DFT results

r2SCAN+rVV10 run on 1T-GeTe2 in P-3m1 finished: lowest zone-center optical phonon frequency (negative if imaginary) = 110.0 cm^-1
rVV10 run on α-AuO2F6 finished: lowest zone-center optical phonon frequency (negative if imaginary) = 82.18 cm^-1
HSE06+D3 run on tetragonal BCl in P4_2/nmc, at 2 gigapascals finished: lowest zone-center optical phonon frequency (negative if imaginary) = 41.73 cm^-1
PBEsol run on cubic ordered FeSn0.5Ge0.5 in Fm-3m finished: lowest zone-center optical phonon frequency (negative if imaginary) = 165.1 cm^-1